Calculated properties

## PdAg3Au3In5 (space group P3m1)
DFT-LDA results
unit-cell volume: 245.1 Å³
number of formula units Z: 1

## cadmium monosulfide (space group No. 160)
SevenNet-0+D3(BJ) (machine-learned potential) results
unit-cell volume (hexagonal axes, Z = 18): 910.2 Å³

## VMoO₃ (space group No. 161)
r²SCAN+U results
unit-cell volume (hexagonal axes): 331.8 Å³
number of formula units Z: 6

## Fe₃CoPt₄Mn₄ (space group No. 25)
PET-OMat-S (machine-learned potential) results
unit-cell volume (Z = 1): 160.0 Å³

## MgCdZn2O4 (space group P3m1)
PET-OMat-S (machine-learned potential) results
unit-cell volume: 107.5 Å³
number of formula units Z: 1

## CdSnO2 (space group P21/m)
rev-vdW-DF2 results
unit-cell volume (8 atoms): 138.8 Å³
volume per atom: 17.35 Å³

## WMo7N8 (space group P3m1)
DFT (PBE) results
unit-cell volume (16 atoms): 162.5 Å³
volume per atom: 10.16 Å³

## LuCoGa₅ (space group No. 123)
r2SCAN meta-GGA results
unit-cell volume: 114.5 Å³
number of formula units Z: 1
volume per atom: 16.36 Å³